Calculated properties

Compound	Space group	Functional	Result	lab value
ZrC	Fm-3m	a learned potential, quasi-harmonic to first order, on a structure that the potential relaxed and DFT didn't	α$_L$ (directional avg., 300 K, ML potential) 5.3 10⁻⁶/K; average coefficient of linear thermal expansion between 300 and 1000 K from a machine-learned interatomic potential 6.3 10⁻⁶/K; mean Grüneisen constant at room temperature using a machine-learned force field 1.55; constant-volume temperature derivative of pressure at room temperature from a machine-learned force field 3.70 MPa/K; linear thermal expansion coefficient along the a axis at room temperature from a machine-learning potential 5.3 10⁻⁶/K; linear thermal expansion coefficient along the b axis at room temperature from a machine-learned potential 5.3 10⁻⁶/K	linear thermal expansion coefficient = 6.74 10⁻⁶/K (NaCl type, ceramic, 293 to 1273 K), linear thermal expansion coefficient = 6.7 10⁻⁶/K (face-centred cubic, 293 to 873 K)
WTaC	R3m, #160	PBEsol	elastic tensor component C$_{13}$ 206.3 GPa; elastic tensor component C$_{33}$ 517.2 GPa; elastic tensor component C$_{44}$ 46.01 GPa; Drude plasma energy ħω_p averaged over directions 5.587 eV; ω$_p$ (basal plane) 5.707 eV; free-carrier plasma energy in the c direction 5.339 eV	-